DFT results

Compound & Space group & Case & Theory & Remark & Result \\
\hline
Mg₃PbSe₄ & I4̄2m, #121 & - & r2SCAN+D3(BJ) & - & calculated E_g^dir 2.570 eV \\
Y₆Ge₂BiSe₃ & C2/m, #12 & - & r2SCAN+rVV10 & - & optical reflectivity R at 450 nm 34 %; optical reflectivity R at 550 nm 33 %; optical reflectivity R at 633 nm 36 %; optical reflectivity R at 650 nm 37 % \\
Ba₄Bi₃SbO₁₂ & C2/m, #12 & - & r2SCAN + spin-orbit coupling & The undoped crystal's own electrons and holes change the coefficient by 10 μV/K or more up to 10¹⁸ per cm³ at 900 K, and the second set's often at heavier doping and lower temperature too. Those values hang on the gap, and on giving electrons and holes the same relaxation time. r2SCAN usually makes a gap too narrow. HSE06 gives these bands a gap of 1.33 eV & intrinsic conductivity per unit relaxation time (σ/τ) at T = 600 K 0.0017 ×10¹⁸ per Ω m s; intrinsic conductivity per unit relaxation time (σ/τ) at T = 900 K 0.056 ×10¹⁸ per Ω m s \\
NiInGa2 & Cmcm & - & r²SCAN & - & Drude plasma energy ħΩ_p 5.68 eV; √⟨v_F²⟩ 8.63 ×10⁵ m/s; interconnect figure of merit ρλ 13.8 ×10⁻¹⁶ Ω m²; lowest Drude plasma frequency 5.34 eV; maximum plasma frequency 6.11 eV; product of bulk resistivity and mean free path (ρ_0λ) along the optimal axis 11.5 ×10⁻¹⁶ Ω m² \\
Pu2Cl8F & P-1 & - & r2SCAN+rVV10 & - & Pu 6d electron count per atom (filled states) 1.5; band center ε_6d − E_VBM of occupied Pu states -2.73 eV; Pu 5f electron count per atom (filled states) 4.8; band center ε_5f − E_VBM of occupied Pu states -1.23 eV; Cl 3p electron count per atom (filled states) 5.2; band center ε_3p − E_VBM of occupied Cl states -1.75 eV \\
CaHoCuSe₂S & Cmcm, #63 & - & r2SCAN shifted to the HSE06 gap & - & refractive index in the long-wavelength limit 2.60; high-frequency dielectric constant 6.77; real refractive index (589 nm) 2.81; long-wavelength birefringence 0.045; Δn(589 nm) 0.050; lowest photon energy with direct absorption coefficient α_dir ≥ 1 μm⁻¹ 2.60 eV \\
BaIrGa₃ & Imma, #74 & - & r²SCAN & - & ρ × λ (worst axis) 51.5 ×10⁻¹⁶ Ω m² \\
RbSbTeO6 & Imma & - & r²SCAN & - & density ρ 5.44 g/cm³; energy above the convex hull of competing phases -88 meV per atom; cohesive energy (E_coh) 4.01 eV per atom \\
Ti2Ir5ZnB2 & P4/mbm & - & r²SCAN & - & Drude plasma energy ħΩ_p 2.23 eV; √⟨v_F²⟩ 3.49 ×10⁵ m/s; interconnect figure of merit ρλ 37.4 ×10⁻¹⁶ Ω m²; lowest Drude plasma frequency 0.68 eV; maximum plasma frequency 3.74 eV; product of bulk resistivity and mean free path (ρ_0λ) along the optimal axis 14.0 ×10⁻¹⁶ Ω m² \\
C₅H₄N₆O₄ & Pca2₁, #29 & - & r2SCAN+rVV10 & - & E_hull 594 meV per atom; cohesive energy (E_coh) 4.64 eV per atom; density ρ 1.75 g/cm³ \\
chalcopyrite ZnGeSb₂ & - & - & r2SCAN+rVV10 & - & Zn–Sb nearest-neighbor distance 2.61 Å; Ge–Sb nearest-neighbor distance 2.65 Å \\
MoRh₂Pt & Pmm2, #25 & +0.75% uniaxial deformation along [010] & r²SCAN & - & longest Mo bond length in the first coordination shell 2.781 Å; mean lateral strain ε_lat -0.230 % \\